DFT results

- TiTcO4 (20-1) surface (C2/m, monoclinic): r2SCAN meta-GGA surface energy 1.00 J/m²
- Ba3SrNb2O9 (10-10) surface (P6_3/m, hexagonal), terminated by 2 Ba (out of Ba2Nb2), with 2 O, O, O, 2 Nb (out of Ba2Nb2) and 2 O beneath: r2SCAN meta-GGA surface energy 0.97 J/m²
- 27R-SiC (R3m), (01-12) surface: r²SCAN+rVV10 (remark: may be polar) surface energy 3.51 J/m²; vs expt.: SiC (hexagonal, P63mc): mean surface energy 3 J/m²
- Na6Ge2S7 (C2/c), (11-1) surface: r2SCAN meta-GGA surface energy 0.34 J/m²
- Y3GaS6 (110) surface (Cmc2_1, orthorhombic): r2SCAN meta-GGA surface energy 0.63 J/m²
- ScIrAl2 (001) surface (Cmcm, orthorhombic), t_film = 7.0 Å: SevenNet-0 (machine-learned potential) surface energy 1.30 J/m²
- CaSi2B2O8 (Pnma), (100) surface, ending in O over 2 B, 2 O and 2 O: r2SCAN meta-GGA surface energy 0.75 J/m²
- MgInGaO4 (210) surface (P4_122, tetragonal): r2SCAN meta-GGA surface energy 1.55 J/m²
- AgHg2AlSe4 (I-42m), (100) surface, 9.0 Å film: HSE06 hybrid DFT surface energy 0.28 J/m²
- KSc(CO3)2 (0001) surface (R-3, rhombohedral): r2SCAN meta-GGA surface energy 0.36 J/m²
- MgIn2GeN4 (112) surface (I-42m, tetragonal): r²SCAN+rVV10 (remark: may be polar) surface energy 2.33 J/m²
- HfPtSi (P21/m), (010) surface, 3.9 Å film: PET-OMat-S (machine-learned potential) surface energy 2.04 J/m²